At the r²SCAN+rVV10 level, tetragonal K₂Zn₅Te₆ in No. 115 shows a unit-cell volume (13 atoms) of 384.5 Å³ and a volume per atom of 29.58 Å³. At the LDA level, MgSnP2 in I-42d shows a unit-cell volume of 386.3 Å³, a number of formula units Z of 4 and a volume per atom of 24.14 Å³. According to PET-OMat-S (machine-learned potential), AlIrNiGa in F-43m has a unit-cell volume (Z = 4) of 213.0 Å³ and a volume per atom of 13.31 Å³. According to r²SCAN, calcite LuBO₃ in No. 167 has a unit-cell volume (hexagonal axes, 30 atoms) of 340.2 Å³. According to r²SCAN, tetragonal Mn₄Ni₁₅Al in No. 123 has a unit-cell volume of 222.6 Å³, a number of formula units Z of 1 and a volume per atom of 11.13 Å³. According to HSE06, Zr2InN in R-3m has a unit-cell volume (hexagonal axes) of 207.6 Å³, a number of atoms in the cell of 12 and a volume per atom of 17.30 Å³. According to HSE06+D3, trigonal Sn₃PtS₈ in No. 164 has a unit-cell volume (Z = 1) of 265.7 Å³ and a volume per atom of 22.14 Å³. According to PBEsol, trigonal SnHg₅Se₅Te in No. 156 has a unit-cell volume (12 atoms) of 287.8 Å³ and a volume per atom of 23.99 Å³. At the r²SCAN level, rhombohedral ZnIn₂SnO₆ in No. 146 shows a unit-cell volume (hexagonal axes) of 361.5 Å³ and a number of formula units Z of 3. At the r²SCAN+rVV10 level, triclinic Na₂ZrGe₂O₇ in No. 2 shows a unit-cell volume of 318.7 Å³ and a number of formula units Z of 2. According to SCAN+rVV10, orthorhombic TaMo in No. 65 has a unit-cell volume of 65.54 Å³, a number of formula units Z of 2 and a volume per atom of 16.38 Å³. According to PBEsol, CoNiAl2 in P21 has a unit-cell volume (Z = 2) of 95.04 Å³. At the r²SCAN level, hexagonal Mg₆HgIn in No. 187 shows a unit-cell volume (Z = 1) of 171.2 Å³. At the PET-OMAD-S (machine-learned potential) level, tetragonal SrAl₂Te₄ in No. 97 shows a unit-cell volume of 446.8 Å³ and a number of atoms in the cell of 14. At the PET-OMat-S (machine-learned potential) level, tetragonal Ir₃Fe₄ in No. 139 shows a unit-cell volume (Z = 2) of 182.0 Å³ and a volume per atom of 13.00 Å³. According to r²SCAN, cubic TiWRe₂ in No. 225 has a unit-cell volume of 242.1 Å³ and a number of atoms in the cell of 16. At the rVV10 level, monoclinic C₁₂H₈AuN₅O₃ in No. 5 shows a unit-cell volume of 657.1 Å³ and a number of atoms in the cell of 58. At the PBEsol level, tetragonal Cu₂Ag₄ZnO₈ in No. 139 shows a unit-cell volume of 424.4 Å³ and a number of formula units Z of 2. According to HSE06, orthorhombic La₂P in No. 58 has a unit-cell volume (Z = 2) of 200.2 Å³. According to PBEsol, γ′-TiNi₃ has a unit-cell volume (4 atoms) of 44.98 Å³. At the PBE level, WC-type MoP shows a unit-cell volume (2 atoms) of 29.02 Å³. At the PET-MAD-S 1.6 (machine-learned potential) level, tetragonal TaPt₂ in No. 139 shows a unit-cell volume of 97.21 Å³ and a number of formula units Z of 2. At the optB86b-vdW level, tetragonal NbTe₄ in No. 124 shows a unit-cell volume (10 atoms) of 293.1 Å³ and a volume per atom of 29.31 Å³. According to PBE+D3(BJ), tetragonal CdHgTe₂ in No. 115 has a unit-cell volume of 141.5 Å³ and a number of formula units Z of 1.